Formula & Space group & Method & Result \\
\hline
rhombohedral Sc2CO & R-3m & DFT (r2SCAN) & volume of the unit cell (hexagonal axes) 143.5 Å³; number of atoms in the cell 12; volume per atom 11.96 Å³ \\
Hf6TeO14 & P-1 & DFT (r2SCAN) & volume of the unit cell 508.6 Å³; number of atoms in the cell 42; volume per atom 12.11 Å³ \\
monoclinic bismuth dioxide & C2/c & DFT (PBEsol) & volume of the unit cell (24 atoms) 339.0 Å³ \\
orthorhombic CsMg2Cu2As3 & Pmmm & DFT (PBEsol) & volume of the unit cell 181.2 Å³; number of formula units Z 1; volume per atom 22.65 Å³ \\